DFT results

2H-Se₂W, (Mo_W–O_Se) defect complex
functional: HSE
remark: shallow levels aren't counted
only stable charge state: 0 e

zinc-blende InP (F-43m), N on P's site next to N on P's site
functional: HSE
remark: shallow levels aren't counted
only stable charge state: 0 e